At the r²SCAN+rVV10 level, amorphous Hf–Zr–O (29 at.% Hf, 4.3 at.% Zr and 66.7 at.% O) (remark: a learned potential made the glass) shows a specific heat capacity in the harmonic approximation at 500 K of 0.336 J/g·K and a specific heat capacity in the harmonic approximation at 600 K of 0.347 J/g·K.